Simulation summary

Be4 Pd1 Pt1 [#22] by PBEsol => electrical resistivity due to phonon scattering at 300 K along the least resistive direction, with spin-orbit interaction 13.59 μΩ-cm, anisotropy of the resistivity tensor (largest/smallest eigenvalue) with spin-orbit effects 2.01, phonon contribution to the resistivity at 77 K (Ziman formula, spin-orbit effects included) 1.77 μΩ-cm, temperature coefficient of resistivity (TCR) due to electron-phonon scattering at 300 K, including spin-orbit interaction 0.440 % per K, Drude relaxation time at 300 K with spin-orbit coupling 16.7 fs, plasma frequency (PBEsol+SOC) 4.18 eV